DFT results

formula & space group & system & theory & remark & result \\
\hline
ScNi2/In2AsP(001) Schottky junction & - & - & r2SCAN meta-GGA & - & specific interfacial energy -0.17 J m⁻² \\
stibivanite-2M (VSb2O5) & - & - & r2SCAN+U & - & Pugh's ductility index (B/G) 1.17; P-wave velocity VP 3.40 km/s; S-wave velocity VS 2.15 km/s; mean sound velocity vm 2.37 km/s; T_Debye 285 K; minimum lattice contribution to the thermal conductivity 0.70 W/mK \\
MgPbZn2Se4 & I-42m & - & BEEF-vdW & - & enthalpy of formation -0.72 eV/atom \\
Nb2Ir2GaSb & I-42d & - & r2SCAN meta-GGA & signs depend on the cell's orientation & piezoelectric coefficient d14 5.9 pC/N; piezoelectric coefficient d36 6.1 pC/N \\
La2Rh2Cu & C2/c & - & r2SCAN meta-GGA & - & Cu 3d electron count per atom (filled states) 9.7; Cu 3d-band center vs. EF (occupied states) -2.79 eV \\
RbPt2S3 & R-3m & P_S & r2SCAN with HSE06 band edges & - & E(1+/0) - E_VBM 0.74 eV; E_CBM - E(1+/0) 1.43 eV; E(0/1-) - E_VBM 1.32 eV; E_CBM - E(0/1-) 0.84 eV \\
Fr2NpF6 & P-3m1 & - & r2SCAN+U & - & convex hull distance ΔE_hull 0.0 meV atom⁻¹; density 6.68 g cm⁻³ \\
ordered PbS0.2Se0.8(110) & I4/m & 13.6 Å thick & N12 & - & surface IP 4.45 eV \\
Ni5Pt6Zn & Immm & - & r2SCAN meta-GGA & - & average net Bader charge per Ni atom 0.43 e; average net Bader charge per Pt atom -0.47 e; average net Bader charge per Zn atom 0.68 e \\
SrCaZnP2 & Cmc2_1 & electron carriers & r2SCAN with spin–orbit coupling & The undoped crystal's own electrons and holes change the coefficient by 10 μV/K or more up to 10¹⁸ per cm³ at 600 K and up to 10¹⁹ at 900 K, and the second set's often at heavier doping and lower temperature too. Those values hang on the gap, and on giving electrons and holes the same relaxation time. r2SCAN usually makes a gap too narrow. HSE06 gives these bands a gap of 0.99 eV & maximum S²σ/τ at room temperature 7.3 ×10¹⁰ W/(m K² s); maximum S²σ/τ at 600 K 14 ×10¹⁰ W/(m K² s); maximum S²σ/τ at 900 K 20 ×10¹⁰ W/(m K² s) \\
RbAgGa2Cl8 & P-3 & - & r2SCAN with spin–orbit coupling & - & hole-band spin splitting 0.00 meV; linear-in-k valence-band spin-splitting parameter 0.00 eV Å; conduction-electron spin splitting 0.00 meV; SOC-induced spin-splitting parameter α (conduction band) 0.00 eV Å \\
Ag2ZnSnCl6 & R3 & - & r2SCAN meta-GGA & - & Vzz at the Zn nucleus 0.35 ×10²¹ V/m²; asymmetry parameter of the electric field gradient at Zn 0.00; Zn quadrupolar coupling constant CQ (absolute value) 1.03 MHz; highest nuclear quadrupole resonance frequency of zinc 0.309 MHz; Vzz at the Sn nucleus 0.68 ×10²¹ V/m²; asymmetry parameter of the electric field gradient at Sn 0.00 \\
K2CoTiS4 & Fddd & - & r2SCAN+rVV10 shifted to the HSE06 gap & - & long-wavelength index of refraction 2.12; ε∞ 4.48; optical constant n at 589 nm 2.24; zero-frequency electronic birefringence Δn(0) 0.325; Δn(589 nm) 0.459; threshold energy for direct absorption of 1 per micrometer 2.73 eV \\
M-YTaO4 & C2/c & Cl_O, 8f lattice site located at 0.16, 0.29, 0.66 & r2SCAN with HSE06 band edges & further charges may be stable & E(1+/0) - E_VBM 4.26 eV; E_CBM - E(1+/0) 1.46 eV \\
Ta4Cu3 & P6/mmm & - & HSE06 hybrid DFT & - & density of states within about 0.2 eV of the Fermi energy 0.521 states/eV per atom \\
Li2Ba3V2O7Cl4 & C2/m & - & r2SCAN shifted to the HSE06 gap & - & refractive index n at 34° from [100] (λ = 589 nm) 1.83; refractive index along the b axis at 589 nm 1.88; refractive index at 589 nm at 34° to the c axis 1.92 \\
ScTe4 & P4/mcc & - & r2SCAN meta-GGA & - & superconducting pairing gap 0.31 meV; relative spread of SC gap values 23 %; London magnetic penetration depth 84 nm; coherence length 220 nm; phonon-enhanced Sommerfeld coefficient 7.8 mJ/(K² mol of formula units); electronic density of states N(EF) for both spin directions 0.40 per eV per atom \\
Mg2ZrSnO6 & R3 & - & r2SCAN meta-GGA & - & convex hull distance ΔE_hull 35 meV atom⁻¹; cohesive energy Ec 5.79 eV/atom; density 5.20 g cm⁻³; spin-orbit-corrected formation energy per atom -2.843 eV/atom \\
ordered Sn1.5Si1.5Pb & P3m1 & at 3 GPa & DFT (PBEsol) & - & volume 28.4 Å³/atom \\
Hf2CoGa & P2_1/m & - & r2SCAN meta-GGA & - & Vzz at the Co nucleus 5.71 ×10²¹ V/m²; asymmetry parameter of the electric field gradient at Co 0.11; Co quadrupolar coupling constant CQ (absolute value) 58.0 MHz; highest nuclear quadrupole resonance frequency of cobalt 12.4 MHz; Vzz at the Ga nucleus 7.96 ×10²¹ V/m²; asymmetry parameter of the electric field gradient at Ga 0.29 \\
TlAcTeO6 & P-31c & - & r2SCAN meta-GGA & - & electron effective mass for density of states calculations 0.42 mₑ; effective conduction band density of states (300 K) 6.8e+18 cm⁻³; energy separation to the next conduction band 0.87 eV; hole effective mass mp* 6.0 mₑ; hole DOS mass mdh 15 mₑ; NV (300 K) 1.4e+21 cm⁻³ \\
hexagonal GaN & - & Si_Ga–Cd_Ga pair & r2SCAN meta-GGA & - & E(1+/0) - E_VBM -0.12 eV \\
MnTaWO6 & P4_2nm & 300 K & r2SCAN+U & - & κL,a 6.8 W/mK; lattice contribution to the b-axis thermal conductivity 6.8 W/mK; LTC along the c-axis 5.7 W/mK \\
Ag3ScO3 & P-3m1 & - & r2SCAN meta-GGA & - & volume 15.3 Å³/atom \\